{"compound": "GdNi2P2", "space_group": "I4/mmm", "system": "-1.6% uniaxial strain along [100]", "method": "PBEsol+DMFT", "γ_el [mJ/(mol K²)]": 4.260}